DFT results

## Cs5AsSe4Cl2 (space group Amm2)
r2SCAN+rVV10 results
density-of-states mass of conduction electrons: 2.4 m_e
effective density of states in the conduction band at 300 K: 9.6e+19 cm^-3
energy separation to the next conduction band: 1.81 eV
effective mass of a hole (m*h): 3.7 m_e
mdh*: 4.2 m_e
Nv at 300 K: 2.1e+20 cm^-3

## Sc2Ni2Zn (space group Immm, No. 71), (112) face, NSP calculation
r2SCAN results
surface energy σ: 1.54 J/m^2

## PbSnO3 (space group R-3c), (11-20) surface, 5.8 Å film
r2SCAN results
surface energy σ: 0.46 J/m^2

## 3R-LiTiS2 (space group R-3m), (10-11) surface
r2SCAN results
work function Φ: 3.92 eV

## Ta6Mo3W2Co (space group Immm, No. 71)
PET-OMat-S (machine-learned potential) results
aggregate shear-wave velocity VS: 2.297 km s⁻¹
Debye temperature from elastic constants: 301.2 K

## body-centered tetragonal In (110)/cubic LiBr (100) interface
r2SCAN+rVV10 results
remark: this method failed a lab check: work of separation
interface separation energy: 0.243 J/m^2

## Ca2In8Ga (space group P4/mmm)
r2SCAN results
cell volume per atom: 25.8 A^3/atom

## Ba3ZnPtO6 (space group R-3c), F on O's site
r2SCAN with HSE06 band edges results
zero-phonon transition energy for electron capture by the q = +1 defect: 2.19 eV
classical barrier for nonradiative electron capture in the +1 charge state: 0.10 eV

## SnGeSi10 (space group P3m1), Al substituting for Si (site 9 of 10), 1 in 40
r2SCAN results
lattice parameter along the a axis: 3.922 Å
unit-cell parameter c: 19.37 Å
average nearest-neighbor distance at the 4-coordinate dopant site: 2.427 Å
volumetric strain based on volume per atom: 0.335 %

## BaFe4Sb2O12 (space group I4/m, No. 87)
HSE06 results
clamped-ion dielectric permittivity ε(∞): 4.32
refractive index n: 2.08
optical birefringence: 0.118
normal-incidence reflectivity from ε∞: 0.123
high-frequency polarizability α∞: 29.9 Å³ per formula unit

## SrBr2 (space group R-3m)
rev-vdW-DF2 results
Voigt–Reuss–Hill shear modulus: 6.90 GPa
Young's modulus E in the Hill approximation: 17.91 GPa
stiffness matrix element C11: 32.46 GPa
stiffness matrix element C12: 11.85 GPa
stiffness matrix element C13: 11.10 GPa

## t-BaSnF4, n-type carriers
HSE06 + SOC results
thermopower at 600 K for a doping level of 1e+18 cm⁻³: -626 μV/K
thermopower at 600 K for a doping level of 1e+19 cm⁻³: -428 μV/K
thermopower at 600 K for a doping level of 1e+20 cm⁻³: -230 μV/K
thermopower at 600 K for a doping level of 1e+21 cm⁻³: -55 μV/K

## Ba3SrGe2O6 (space group P-3m1, No. 164)
PBEsol results
cell volume per atom: 18.2 A^3/atom

## Mn3Ir5 (space group Cmmm)
r2SCAN+DMFT at 600 K with a fixed double counting results
minimum of the magnetic-ion character at the VBM and at the CBM (DMFT, 0 if gapless or if the gap is set by a wide band): 0.00 %
DMFT average long-lived local moment per Mn atom: 2.25 μ_B

## CuNb2O6 (space group P-1)
r2SCAN results
total magnetic moment per atom: 0.00 μ_B/atom

## TaRuIrGa (space group I-4m2, No. 119)
r2SCAN results
⟨V_Bader⟩(Ta): 12.2 Å3
⟨V_Bader⟩(Ru): 16.5 Å3
⟨V_Bader⟩(Ir): 19.2 Å3
⟨V_Bader⟩(Ga): 11.5 Å3

## Ti4NbTe8 (space group C2/m, No. 12)
r2SCAN+rVV10 results
total magnetic moment per atom: 0.23 μ_B/atom

## Zr2N2Se (space group P6_3/mmc, No. 194)
r2SCAN results
main Raman peak position: 563 1/cm
percentage share of the strongest Raman line in the spectrum's area: 34
scattering efficiency of the most intense Raman band: 2000 ×10⁻⁹ per cm per sr
total Raman scattering efficiency S: 5800 ×10⁻⁹ per cm per sr
average electronic dielectric constant: 9.33

## AgIn3P2Te2 (space group P-4m2, No. 115), Te-on-P antisite defect
r2SCAN+rVV10 with HSE06 band edges results
donor level (0/+) above Ev: 0.72 eV
donor level (0/+) below Ec: 0.01 eV

## SrHg2As2 (space group R-3m)
optB88-vdW results
lowest zone-centre optic mode frequency (negative when imaginary): 31.66 1/cm

## CuCd2GaS4 (space group I-42m)
HSE06 results
lattice parameter along the a axis: 5.605 Å
unit-cell parameter c: 11.27 Å
volumetric mass density: 4.564 g/cm³
nearest-neighbor distance averaged over all atoms: 2.367 Å
shortest bond length from S to its first coordination sphere: 2.300 Å
longest S bond length in the first coordination shell: 2.533 Å

## HgPtTeO6 (space group P-31c)
r2SCAN results
minimum tellurium–oxygen bond distance d_min: 1.95 Å
minimum platinum–oxygen bond distance d_min: 2.01 Å
minimum mercury–oxygen bond distance d_min: 2.37 Å

## 1T-GeS2 (space group P-3m1), carriers: electrons
full matrix elements in PBEsol, on HSE06's bands results
electron mobility calculated with full electron–phonon matrix elements: 81 cm²/Vs

## ordered Mg0.25Cd0.75S (space group P-43m, No. 215), (001) in-plane biaxial strain of -2.4%, no out-of-plane cell relaxation
PBEsol results
lowest zone-centre optic mode frequency (negative when imaginary): 43.84 1/cm

## Pd5Tl3 (space group C2/c, No. 15), (111) face
r2SCAN results
surface energy σ: 1.01 J/m^2

## fcc Ag (111)/rhombohedral SnSb2Te4 (0001) interface
r2SCAN+rVV10 results
remark: this method failed a lab check: work of separation
interface separation energy: 0.814 J/m^2

## NaO2 (space group Cmcm, No. 63)
r2SCAN results
incompressibility: 48 GPa

## Cu2Al2Te3Se (space group C2, No. 5), 600 K
r2SCAN+rVV10 results
size of cubic forces relative to harmonic forces in per cent for classical thermal motion: 29
four-phonon percentage of the total scattering rate of heat-carrying phonons: 24
percentage of lattice thermal conductivity from wave-like tunnelling: 3

## V7Cr (space group I4/mmm, No. 139), (001) in-plane biaxial strain of +3%, no out-of-plane cell relaxation
PET-MAD-S 1.6 (machine-learned potential) results
lowest zone-centre optic mode frequency (negative when imaginary): 145.5 1/cm

## YPt2 on 6H-SiC(0001)
r2SCAN with HSE06 band edges results
remark: this method failed its lab check
n-type Schottky barrier: 1.36 eV
p-type Schottky barrier: 1.55 eV

## Ba2ZnF6 (space group P-3m1, No. 164), +0.75% uniaxial strain parallel to [0001]
LDA results
energy relative to the unstrained structure: 0.262 meV/atom
uniaxial stress (tension positive): 0.821 GPa

## Mg5ZnTeS2Se3 (space group P1, No. 1)
PBE0 results
remark: doubtful: it includes the strain energy of another functional's geometry
excess enthalpy over a mechanical mixture of R3 Mg5ZnS3Se3 and R3 Mg5ZnTe3Se3: 1.880 meV/atom